First-principles data

Calculations on tetragonal MnMo₄Ta₅ (P4/mmm) with DFT (r2SCAN) yield a resistivity rise at 300 K of 0.37 % per K, a resistivity at 77 K of 0.71 μΩ cm, a resistivity of 8nm wire along best of three axes at 300 K of 14 μΩ cm, a current weighted mean free path at 300 K of 16 nm, a Drude lifetime at 300 K of 20 fs and an electronic thermal conductivity by Wiedemann Franz at 300 K of 130 W/(m K). With PBEsol with spin–orbit coupling, we obtain for orthorhombic La₃Sn₇ (Cmmm) a resistivity rise at 300 K of 0.34 % per K, a resistivity at 77 K of 12 μΩ cm, a resistivity of 8nm wire along best of three axes at 300 K of 60 μΩ cm, a current weighted mean free path at 300 K of 4.1 nm, a Drude lifetime at 300 K of 6.9 fs and an electronic thermal conductivity by Wiedemann Franz at 300 K of 13 W/(m K). Calculations on orthorhombic AlPd₂Sr₂ (Fdd2) with DFT (r2SCAN) yield a resistivity rise at 300 K of 0.35 % per K, a resistivity at 77 K of 14 μΩ cm, a resistivity of 8nm wire along best of three axes at 300 K of 75 μΩ cm, a current weighted mean free path at 300 K of 5.0 nm, a Drude lifetime at 300 K of 11 fs and an electronic thermal conductivity by Wiedemann Franz at 300 K of 9.6 W/(m K). Calculations on LaOsSi3 (I4mm) with DFT (r2SCAN) yield a resistivity rise at 300 K of 0.38 % per K, a resistivity at 77 K of 4.1 μΩ cm, a resistivity of 8nm wire along best of three axes at 300 K of 36 μΩ cm, a current weighted mean free path at 300 K of 6.3 nm, a Drude lifetime at 300 K of 9.1 fs and an electronic thermal conductivity by Wiedemann Franz at 300 K of 23 W/(m K). Calculations on Pt5InAs (P4/mmm) with PBEsol with spin–orbit coupling yield a resistivity rise at 300 K of 0.35 % per K, a resistivity at 77 K of 3.3 μΩ cm, a resistivity of 8nm wire along best of three axes at 300 K of 46 μΩ cm, a current weighted mean free path at 300 K of 29 nm, a Drude lifetime at 300 K of 38 fs and an electronic thermal conductivity by Wiedemann Franz at 300 K of 44 W/(m K). Calculations on Ti2AlC (R3m) with DFT (r2SCAN) yield a resistivity rise at 300 K of 0.44 % per K, a resistivity at 77 K of 0.90 μΩ cm, a resistivity of 8nm wire along best of three axes at 300 K of 20 μΩ cm, a current weighted mean free path at 300 K of 14 nm, a Drude lifetime at 300 K of 27 fs and an electronic thermal conductivity by Wiedemann Franz at 300 K of 52 W/(m K).